DFT results

According to r²SCAN, from the Fermi surface, CaTaN2 (R-3m) has an average plasma frequency of 5.40 eV. According to r²SCAN, from the Fermi surface, RaZr4S8 (R-3m) has an average plasma frequency of 2.57 eV. According to r²SCAN, from the Fermi surface, TiMnGe (Pnma) has an average plasma frequency of 1.03 eV. According to r²SCAN+rVV10, from the Fermi surface, NdRu2Rh2B4 (P-4) has an average plasma frequency of 2.34 eV.